- Cu$_2$HfSe$_3$ in C2/m, monoclinic: HSE06 hybrid DFT computed bandgap energy 1.27 eV
- ordered MgTe$_{0.5}$S$_{0.5}$ in P6$_3$/mmc, hexagonal: HSE06 hybrid DFT computed bandgap energy 1.40 eV
- LiHgZn$_2$F$_8$ in Cmmm, orthorhombic: HSE06 hybrid DFT computed bandgap energy 1.39 eV
- MgRh$_6$B$_5$ in C2/m, monoclinic: r2SCAN meta-GGA computed bandgap energy 0.00 eV
- Cs$_2$Sb in Pnma, orthorhombic, at the r2SCAN+rVV10 geometry: G0W0 from r2SCAN, plus r2SCAN's shift by spin-orbit coupling computed bandgap energy 1.15 eV
- ScAl$_2$ in I4$_1$/amd, tetragonal: r2SCAN meta-GGA computed bandgap energy 0.00 eV [lab value: ScAl2 (C15 (Cu2Mg type), Fd-3m): band gap = 0 eV (a metal, no gap)]
- KMgIrCl$_6$ in P312, trigonal, using the RbMgIrCl$_6$ cell parameters: DD-r2SCANH computed bandgap energy 5.69 eV
- Si2Te5 in C2/m: HSE06 hybrid DFT computed bandgap energy 0.00 eV
- LuCuGe in P6$_3$/mmc, hexagonal, using the LuCuSi cell parameters: HSE06 hybrid DFT computed bandgap energy 0.00 eV
- α-oxygen (O), relaxed from C2/m: DD-r2SCANH computed bandgap energy 10.30 eV
- HfSi in P63/mmc: HSE06 hybrid DFT computed bandgap energy 0.00 eV
- Li2YLuSeS3 in Pm: DFT (PBEsol) computed bandgap energy 1.60 eV